First-principles data

We ran PBEsol+DMFT on KRuSe2 (R3m) and found that its electronic specific heat coefficient C_el/T is 15.560 mJ/(mol K²).
When tetragonal intermetallic WRuAl2 (I4/mmm, no. 139) is calculated with PBEsol+DMFT, the electronic specific heat coefficient C_el/T is 7.428 mJ/(mol K²).
We ran PBEsol+DMFT on a (110)-oriented film of Ti2CO (thickness ≈ 8 Å, Ni substituted for the outermost Ti) and found that its electronic specific heat coefficient C_el/T is 9.972 mJ/(mol K²).
We ran PBEsol+DMFT on monoclinic intermetallic Co4NiPt4Cu (Cm, no. 8) and found that its electronic specific heat coefficient C_el/T is 197.5 mJ/(mol K²).